DFT results

Q: What does GGA-PBEsol give for TaWO5 in Amm2?
A: The unit cell volume (Z = 2) is 189.2 Å³.

Q: What does EAM (force field) give for Ta3CoW2Mo3 in R3?
A: The unit cell volume (hexagonal axes) is 433.9 Å³, the number of atoms in the cell is 27 and the volume per atom is 16.07 Å³.

Task: estimate the HISS result for Pd2Ag3 in R-3m.
Answer: unit cell volume (hexagonal axes, Z = 3) 246.8 Å³

Task: estimate the r²SCAN+rVV10 result for BaTeSe2 in P2/m.
Answer: unit cell volume 121.0 Å³, number of atoms in the cell 4 and volume per atom 30.24 Å³

Q: What does r²SCAN+rVV10 give for Cu11Mg4Sn4SbTe20 in I-42m?
A: The unit cell volume is 2327 Å³, the number of formula units Z is 2 and the volume per atom is 29.09 Å³.

Task: estimate the r²SCAN+rVV10 result for CsReH2Cl8 in P-1.
Answer: unit cell volume 291.2 Å³ and number of formula units Z 1

Q: What does r²SCAN give for Pb3HfO8 in P2?
A: The unit cell volume is 159.6 Å³ and the number of formula units Z is 1.

Q: What does DFT-LDA give for AsSbSTe2 in R3m?
A: The unit cell volume (hexagonal axes, 15 atoms) is 385.4 Å³.